Calculated properties

Formula & Space group & Case & Theory & Remark & Result \\
\hline
ordered Mg0.5Zn0.5Se & Pna21, no. 33 & hydrogen at an interstitial site (H_i) & r²SCAN+rVV10 with HSE06 band edges & - & E(+/-) - E_VBM 1.70 eV; E_CBM - E(+/-) 1.43 eV \\
m-HfO2 & - & scandium–niobium complex (ScHf–NbHf) & PBE0 & - & E(+/0) - E_VBM 0.74 eV; E(0/-) - E_VBM 4.38 eV; E(-/2-) - E_VBM 5.12 eV \\
ordered CuIn0.5Al0.5Te2 & I-42m, no. 121 & substitutional tin on the indium site (SnIn) & r²SCAN+rVV10 with HSE06 band edges & - & E(+/0) - E_VBM 0.65 eV; E_CBM - E(+/0) 0.54 eV; E(0/-) - E_VBM 1.00 eV; E_CBM - E(0/-) 0.19 eV \\
Mo2O4(P2O7) & Pnma, no. 62 & substitutional tantalum on the molybdenum site (TaMo), 4c site (0.25, 0.25, 0.48) & r²SCAN with HSE06 band edges & further charges may be stable & E(2+/0) - E_VBM 1.76 eV; E_CBM - E(2+/0) 2.46 eV; E(0/-) - E_VBM 1.85 eV; E_CBM - E(0/-) 2.37 eV \\